{"compound": "YCo2Zn4", "space_group": "I4/mmm", "method": "r2SCAN with spin–orbit coupling", "μ_orb of Co (spins ∥ [110]) [μB]": 0.088, "μ_orb of Co (spins ∥ [1 1̄ 0]) [μB]": 0.081}
{"compound": "MnCu₂Au₂", "space_group": "C2/m, monoclinic", "method": "r2SCAN with spin–orbit coupling", "orbital moment of Au with magnetisation in the [0.34 0 1] direction [μB]": 0.022, "Au orbital magnetic moment (spin quantization axis along b) [μB]": 0.019}
{"compound": "LaMnPt₂", "space_group": "R3̄m, rhombohedral", "method": "r2SCAN with spin–orbit coupling", "orbital moment of Pt with magnetisation in the [0.50 1 −0.12] direction [μB]": 0.010}
{"compound": "Ba₄CuRe₂O₁₂", "space_group": "C2/m, monoclinic", "method": "r2SCAN with spin–orbit coupling", "orbital moment of Cu with magnetisation in the [−0.27 0 1] direction [μB]": 0.032, "Cu orbital magnetic moment (spin quantization axis along b) [μB]": 0.033}
{"compound": "Rb2LiCrCl6", "space_group": "P-3m1", "method": "r2SCAN with spin–orbit coupling", "μ_orb of Cr (spins ∥ [110]) [μB]": -0.017, "μ_orb of Cr (spins ∥ [1 1̄ 0]) [μB]": -0.017}
{"compound": "V₂MnRh₃", "space_group": "Cmmm, orthorhombic", "method": "r2SCAN with spin–orbit coupling", "V orbital magnetic moment (spin quantization axis along b) [μB]": -0.013, "vanadium orbital moment m_orb for S ∥ c [μB]": -0.005}
{"compound": "TiFe2Pt8", "space_group": "C2/m", "method": "r2SCAN with spin–orbit coupling", "Ti orbital magnetic moment (spin quantization axis along b) [μB]": -0.009}
{"compound": "CrRh₂", "space_group": "P6₃/mmc, hexagonal", "method": "r2SCAN with spin–orbit coupling", "rhodium orbital moment m_orb for S ∥ c [μB]": 0.006}
{"compound": "Cr₈Fe", "space_group": "I4/mmm, tetragonal", "method": "r2SCAN with spin–orbit coupling", "iron orbital moment m_orb for S ∥ c [μB]": 0.033, "Fe orbital moment for magnetization along the a axis [μB]": 0.034}
{"compound": "Ni₃Pd₃Pt", "space_group": "R3̄, rhombohedral", "method": "r2SCAN with spin–orbit coupling", "nickel orbital moment m_orb for S ∥ c [μB]": 0.056, "platinum orbital moment m_orb for S ∥ c [μB]": 0.120, "Ni orbital moment for magnetization along the a axis [μB]": 0.048, "Pt orbital moment for magnetization along the a axis [μB]": 0.109}
{"compound": "Zr₂CoNi₆", "space_group": "C2/m, monoclinic", "method": "r2SCAN with spin–orbit coupling", "Co orbital magnetic moment (spin quantization axis along b) [μB]": 0.072}
{"compound": "Mn₂AuS₄", "space_group": "Fd3̄m, cubic", "method": "r2SCAN with spin–orbit coupling", "Mn orbital moment for magnetization along the a axis [μB]": -0.008, "Au orbital moment for magnetization along the a axis [μB]": 0.057, "S orbital moment for magnetization along the a axis [μB]": -0.004}
{"compound": "Co₂Ni₅Pt", "space_group": "Pbam, orthorhombic", "method": "r2SCAN with spin–orbit coupling", "Co orbital moment for magnetization along the a axis [μB]": 0.091, "Pt orbital moment for magnetization along the a axis [μB]": 0.095, "Co orbital magnetic moment (spin quantization axis along b) [μB]": 0.091, "Pt orbital magnetic moment (spin quantization axis along b) [μB]": 0.091}
{"compound": "CrRh₄CuGa₂", "space_group": "P4/mmm, tetragonal", "method": "r2SCAN with spin–orbit coupling", "Rh orbital moment for magnetization along the a axis [μB]": 0.004, "rhodium orbital moment m_orb for S ∥ c [μB]": 0.003}
{"compound": "Co4Pt", "space_group": "I4/m", "method": "r2SCAN with spin–orbit coupling", "cobalt orbital moment m_orb for S ∥ c [μB]": 0.066, "Co orbital moment for magnetization along the a axis [μB]": 0.064}
{"compound": "V₂MoPd", "space_group": "P4/mmm, tetragonal", "method": "r2SCAN with spin–orbit coupling", "vanadium orbital moment m_orb for S ∥ c [μB]": -0.013, "palladium orbital moment m_orb for S ∥ c [μB]": 0.005, "V orbital moment for magnetization along the a axis [μB]": -0.008, "Pd orbital moment for magnetization along the a axis [μB]": 0.005}